Task: estimate the r2SCAN result for rhombohedral OPScZn (R-3m, rhombohedral).
Answer: conventional cell volume (hexagonal axes, Z = 6) 351.8 Å³

Q: What does HSE06+D3(BJ) give for C2MgN2S2 (P21/c)?
A: The unit cell volume (14 atoms) is 240.1 Å³ and the volume per atom is 17.15 Å³.

Q: What does r2SCAN+rVV10 give for tetragonal NbO4Si (I41/amd, tetragonal)?
A: The unit cell volume is 254.4 Å³, the number of atoms in the cell is 24 and the volume per atom is 10.60 Å³.

Task: estimate the r2SCAN+rVV10 result for PtSbTe (P213).
Answer: volume of the conventional unit cell 283.9 Å³ and number of atoms in the cell 12